Computed values

Calculations on amorphous SiO2/largely crystalline HfO2 with an oxide layer of 75% Nb and 25% Mg with r²SCAN (remark: a learned potential made the glass) yield a threshold shift of -0.230 V, an added thickness of 2.906 Å and an energy per cation from its crystalline oxide of 0.077 eV.